Calculated properties

delafossite CeKS2
functional: r²SCAN+rVV10
average electron effective mass: 2.90 mₑ